Simulation summary

According to r2SCAN meta-GGA, Be2Ga3BO8 in R3 has a bulk modulus K of 173 GPa.
At the PET-OMat-S (machine-learned potential) level, TaTi2 in #227 shows a bulk modulus K of 118 GPa.
According to MACE-MPA-0 (machine-learned potential), MnFeCu2Te4 in #111 (remark: not the ground state) has a bulk modulus K of 21 GPa.
According to r2SCAN meta-GGA, Ca2PtScO6 in #14 has a bulk modulus K of 168 GPa.
According to r2SCAN+rVV10, ordered WTe0.5S1.5 in #156 has a bulk modulus K of 56 GPa.
According to r2SCAN meta-GGA, cesium hexafluorobromate(V) (CsBrF6) in #148 has a bulk modulus K of 14 GPa.
According to r2SCAN meta-GGA, zinc titanium nitride (ZnTiN2) in #26 has a bulk modulus K of 172 GPa.
At the r2SCAN meta-GGA level, Tm15H4O15F11 in #156 shows a bulk modulus K of 151 GPa.
According to r2SCAN meta-GGA, CuZrSnS4 in Imma has a bulk modulus K of 73 GPa.
According to r2SCAN meta-GGA, KVOF4 in #14 has a bulk modulus K of 21 GPa.
According to r2SCAN meta-GGA, LaAlSi in #109 has a bulk modulus K of 82 GPa.
According to r2SCAN meta-GGA, ZrCu2Zn20 in #227 has a bulk modulus K of 105 GPa.